Computed values

Ni₂CoHf₂MgSb₃ [I-4m2] by r2SCAN meta-GGA -> unit-cell volume 332.1 Å³, number of formula units Z 2